Computed values

PBEsol gives the (11-20) surface of Ti2CN (R-3m) (6.0 Å film) a vacuum work function of 3.78 eV.